Simulation summary

SrNiPdBi₂ in P2₁/m, No. 11 was studied in r²SCAN, where its imaginary part of the interband dielectric function at 3 eV equals 12 and its imaginary part of the interband dielectric function at 5 eV equals 5.9. Within r²SCAN, the (112̄0) surface of AuGaO₂ in R3̄m, No. 166 (terminated by AuGaO₂ over AuGaO₂, from the bulk band edges) is found to have an E_vac − E_VBM of 4.76 eV. Within r²SCAN, a neutral N monovacancy (VN) in HfZr₄N₄ in I4/m, No. 87 is found to have a total magnetic moment difference (cell with one vacancy minus perfect cell) of 0.00 μ_B. Zr₂TiMo₃N₆ in P312, No. 149 was studied in r²SCAN, where its ΔHf equals -1.04 eV/atom. Within HSE06 + SOC, n-type conduction in ordered In₀.₇₅Al₀.₂₅As in P4̄3m, No. 215 is found to have an absolute Seebeck coefficient S(T = 900 K) at doping level N = 1e+18 cm⁻³ of -297 μV/K and an absolute Seebeck coefficient S(T = 900 K) at doping level N = 1e+19 cm⁻³ of -132 μV/K. the SnO(001)/BiGaO₃(001) interface was studied in r2SCAN+rVV10, where its work of separation equals 0.510 J/m^2, its minimum interfacial distance equals 2.64 angstrom and its dipole-induced potential shift at the interface equals -0.257 eV. TbO(OH) in P21/m was studied in r²SCAN, where its bulk modulus divided by modulus of rigidity equals 1.99, its longitudinal wave speed cL equals 5.26 km/s, its vt equals 2.89 km/s, its average acoustic velocity equals 3.22 km/s, its Debye temperature θD equals 428 K and its κph,min equals 1.2 W/m-K. Within r²SCAN, ThFe₂Al₁₀ in Cmcm, No. 63 is found to have a mass density of 4.99 g/cc, a ΔE vs. competing phases of -16 meV per atom, a cohesive energy (E_coh) of 4.23 eV/atom and a total DOS at the Fermi energy of 0.21 per eV per atom. Gd₂OSe₂ in Pnma, No. 62 was studied in r²SCAN, where its energy above the convex hull equals 0.0 meV per atom, its cohesive energy (E_coh) equals 5.93 eV/atom and its mass density equals 7.14 g/cc. HfNbMn₃Al in P6₃mc, No. 186 was studied in r²SCAN, where its B0 equals 97 GPa. Ta₂MoO₈ in Cmm2, No. 35 (P = 10 GPa) was studied in GLLB-SC, where its hole conductivity effective mass (directional harmonic mean) equals 2.304 m_e. Sn-119 Mossbauer data on MgHf₂Rh₄Sn in R3̄m, No. 166 was studied in r²SCAN, where its Sn Mössbauer isomer shift with respect to CaSnO₃ or SnO₂ equals 1.28 mm/s, its ΔEQ(Sn) equals -0.01 mm/s, its Vzz(Sn) equals 0.138 ×10²¹ V/m² and its tin electric field gradient (EFG) asymmetry parameter equals 0.00.